Computed values

B1 MgO by PBEsol → mean κ_lat (T = 300 K) 56.26 W m-1 K-1, isotopically pure lattice thermal conductivity κ_pure at room temperature, averaged over x, y and z 64.31 W m-1 K-1 [measured: thermal conductivity = 37.7 W/(m K) (cubic, 311 K)]
Li2CoP4O12 in C2/c by r2SCAN+U → formation energy relative to the convex hull 27 meV per atom, mass density 2.68 g cm⁻³
cubic ZrRuSb in F-43m, neutral vacancy on the ruthenium sublattice, Ru-rich by r2SCAN → ΔEf 0.58 eV
ThTc2 in P63/mmc by r2SCAN → pressure coefficient of the highest-frequency mode 3.6 cm-1/GPa, Gruneisen parameter of the highest phonon mode 2.38, lowest mode Grüneisen parameter γi, excluding modes below 50 cm-1 -0.6, modulus of volume elasticity 169 GPa
trigonal HfPt3S8 in P-3m1, -1.5% biaxial strain in the (0001) plane by r2SCAN+D3(BJ) → calculated minimum direct band gap 1.315 eV
cubic Mo3Ge(110)/tetragonal AlInP2(100) [zincblende (110)] interface by r2SCAN+rVV10 → shortest film–substrate distance 2.37 Å, dipole-induced potential shift at the interface -0.77 eV
LiRaYO3 in Cmcm by r2SCAN → electronic band gap at the r2SCAN level without SOC 3.72 eV
orthorhombic ZrCrGe in Pnma by r2SCAN (remark: metallic, and in good metals electrons carry most of the heat) → Pugh ratio (K/G) 1.57, longitudinal wave speed cL 5.69 km/s, transverse elastic wave velocity vt 3.34 km/s, Debye sound velocity vD 3.70 km/s, Debye temperature TD 427 K, minimum lattice thermal conductivity κ_min 1.0 W m-1 K-1
FeThF6 in I4/mmm by r2SCAN+U shifted to the HSE06 gap → static refractive index n(0) 1.43, ε_inf 2.05, n(589 nm) 1.44, optical anisotropy Δn in the long-wavelength limit 0.012, Δn(589 nm) 0.013, Abbe number Vd 59
tetragonal BeCdGe2As4 in I-4 by r2SCAN + SOC → spin-orbit splitting energy Δ0 of the valence band 0.31 eV, magnitude of the valence-band spin splitting 0.00 meV, α (VB spin splitting) 0.07 eV Å, spin-orbit-induced spin splitting in the conduction band 0.00 meV, conduction-band spin-splitting coefficient α 0.12 eV Å
Li2NiP2 in P4/mbm by r2SCAN → plasma frequency 3.74 eV, Fermi velocity vF (rms) 4.96 ×10⁵ m/s, resistivity–mean free path product (ρλ) 18.1 ×10⁻¹⁶ Ω m², ħω_p,min 3.08 eV, ħω_p (max) 4.04 eV, resistivity scaling figure of merit ρλ for the best axis 15.7 ×10⁻¹⁶ Ω m²
hexagonal Ti2Nb3N5 in P-6m2 by mBEEF (remark: doubtful) → volume per atom 10.4 Å^3/atom
tetragonal MgNbRu2 in P4/mmm by r2SCAN → shear modulus G 87 GPa, Young's modulus (Y) 224 GPa
monoclinic ordered Hf0.5Zr0.25Ti0.25Se2 in P2/m, 2D sheet, 1 layer by rVV10 → cleaving energy 0.40 J/m2
Cu3Mo2O9 in Pnma by r2SCAN → formation energy relative to the convex hull 10 meV per atom, crystal binding energy relative to isolated atoms 4.98 eV atom⁻¹, mass density 4.51 g cm⁻³
orthorhombic CaAlB3O7 in Cmme by r2SCAN → electron Fröhlich parameter αe 3.32, binding energy of the electron polaron 275 meV, polaron-renormalized electron effective mass 2.0 mₑ, average LO phonon energy 79 meV
Pb8RhTi15O39F in Cm by r2SCANh → calculated band gap with SOC 3.13 eV, mass density 6.18 g cm⁻³, decomposition energy (negative if stable) 55 meV per atom
orthorhombic Ni5Al3 in Cmmm, +3% biaxial strain in the (010) plane by EAM (force field) → lowest zone-centre optic mode frequency (negative when imaginary) 104.1 cm^-1
YGe2 in Cmmm, (110) surface, ending in Ge over Ge and Ge by r2SCAN → WF 4.91 eV
rhombohedral BiGeTe3 in R3m by Eliashberg theory (on r2SCAN's linear response, with PBEsol's spin-orbit correction) → ξ0 (clean limit, r2SCAN + any SOC correction) 140 nm, product λ⟨ω²⟩ of EPC constant and mean square phonon frequency in r2SCAN, with any SOC correction 57 meV², Allen-Dynes logarithmic average frequency ωln (r2SCAN, any SOC correction included) 6.0 meV
NaCaB5O6(OH)6·5H2O in P-1 by r2SCANh → K0 39 GPa
hexagonal HfZrSnC in P63mc by r2SCAN → second-order elastic constant C11 250 GPa, second-order elastic constant C12 66.6 GPa, second-order elastic constant C13 98.0 GPa, second-order elastic constant C33 254 GPa, second-order elastic constant C44 98.1 GPa
monoclinic LiYSiO4 in P21/c, holes in the valence band by r2SCAN + SOC → thermoelectric power (TEP) at room temperature with doping of 1e+18 per cubic centimetre 625 μV/K, thermoelectric power (TEP) at room temperature with doping of 1e+19 per cubic centimetre 427 μV/K, thermoelectric power (TEP) at room temperature with doping of 1e+20 per cubic centimetre 235 μV/K, thermoelectric power (TEP) at room temperature with doping of 1e+21 per cubic centimetre 82 μV/K
orthorhombic ordered Bi2Se1.5S1.5 in Pmc21 by r2SCAN+rVV10 → shear modulus G 16.9 GPa, Young's modulus (Y) 43.9 GPa, Poisson's coefficient ν 0.30, mass density 7.30 g cm⁻³, B 33.5 GPa, universal anisotropy 2.7
cubic CoO in Fm-3m by PBE+U (remark: the mean of the levels into which its lower symmetry splits it) → ωLO(Γ) 522 cm^-1 [measured: zone-centre LO phonon = 552 cm⁻¹ (rock-salt, 298 K, IR reflectance)]
trigonal SiTe2(0001)/monoclinic In2Ge2O7(010) interface by r2SCAN+rVV10 → shortest film–substrate distance 2.88 Å, dipole-induced potential shift at the interface -0.79 eV
Zn4InAsSe4 in R3m by r2SCAN+rVV10 → volume per atom 23.7 Å^3/atom
amorphous Al0.77B0.23O1.09N0.27 by r2SCAN+rVV10 (remark: a learned potential made the glass) → ρ 2.902 g cm⁻³, Young's modulus (Y) 151 GPa, cation coordination number (mean) 4.15, bond length averaged over all bonds 1.763 Å, formation energy -2.65 eV atom⁻¹
VFe2ScN in P4/mmm by TM → net magnetization 0.19 Bohr magnetons per atom
monoclinic CaMg2F6 in C2/m by r2SCAN → rms displacement u_rms of Ca along [100] at T = 298 K 0.131 Å, √⟨u_b²⟩ of Ca at 298 K 0.085 Å, root mean square atomic displacement (Ca, ∥ c, 298 K) 0.084 Å, rms displacement u_rms of Mg along [100] at T = 298 K 0.084 Å, √⟨u_b²⟩ of Mg at 298 K 0.079 Å, root mean square atomic displacement (Mg, ∥ c, 298 K) 0.090 Å
monoclinic Ca2ScAgS4 in P2/m by MACE-MPA-0 (machine-learned potential) → lowest zone-centre optic mode frequency (negative when imaginary) 43.98 cm^-1
CsTbP4O12 in P21 by r2SCAN → shear modulus G 31.0 GPa, Young's modulus (Y) 79.0 GPa, Poisson's coefficient ν 0.27, mass density 3.68 g cm⁻³, B 57.2 GPa, universal anisotropy 0.30